First-principles data

crystal & symmetry & method & remark & electron mass in the heaviest direction [mₑ] & hole mass in the heaviest direction [mₑ] \\
\hline
LiCa2Mg12Ni4AlO20 & Cm & r²SCAN+U+rVV10 & or more & 50 & 50 \\